Computed values

PBEsol gives P1 Pd2 Sn1 Sr1 (space group I4mm) a unit cell volume (Z = 2) of 200.8 Å³.
OFR2 gives barium lead oxide (space group R3m) a unit cell volume (hexagonal axes) of 236.6 Å³ and a number of formula units Z of 3.